antiperovskite La$_{3}$PbC (2 1 1) surface | r2SCAN | WF: 2.49 eV
monoclinic Fe₄Mn₈Y(100) (Cm), top layer Mn, then Mn and 4 Fe | r2SCAN | WF: 4.14 eV
cubic silicon diphosphide (1 0 0) surface | r2SCAN | WF: 5.07 eV
monoclinic Pd$_{7}$Au$_{5}$ (1 1 $\bar{4}$) surface (#12) | r2SCAN | WF: 5.31 eV